Al4PAs2Sb [No. 111]; GAM; lowest optical-branch frequency at the BZ center (negative for an imaginary mode): 97.28 cm⁻¹
Ca2AgZn2 [No. 71]; PBEsol; lowest optical-branch frequency at the BZ center (negative for an imaginary mode): 73.94 cm⁻¹; λ_ep: 0.340; electron mean free path λ (300 K): 8.674 nm
galena (PbS), under +1.5% shear between [110] and [001]; LDA; lowest optical-branch frequency at the BZ center (negative for an imaginary mode): 72.81 cm⁻¹
Ta3WCo2 [No. 42]; HSE06; lowest optical-branch frequency at the BZ center (negative for an imaginary mode): 83.43 cm⁻¹
Hg5Se4Te [No. 160], uniaxial strain ∥ [0001]: +1.2%; PBEsol; lowest optical-branch frequency at the BZ center (negative for an imaginary mode): 16.47 cm⁻¹
ScCoFeGe2 [I-4m2], -0.75% biaxial strain in the (001) plane; MACE-MPA-0 (machine-learned potential); lowest optical-branch frequency at the BZ center (negative for an imaginary mode): 105.5 cm⁻¹
Ba2Ag [No. 164]; PET-OMAD-S (machine-learned potential); lowest optical-branch frequency at the BZ center (negative for an imaginary mode): 73.50 cm⁻¹
MgRuGa [Pmmm], +2.4% biaxial strain in the (100) plane; r2SCAN; lowest optical-branch frequency at the BZ center (negative for an imaginary mode): 140.7 cm⁻¹